{"compound": "H3OI", "space_group": "No. 160", "system": "at the lattice parameters of H3OBr", "method": "LDA", "remark": "doubtful: it relaxed to a cell whose proportions differ from the given one's by over 8%", "minimum optical phonon frequency ω_min at the Γ point (imaginary modes negative) [1/cm]": 219.7}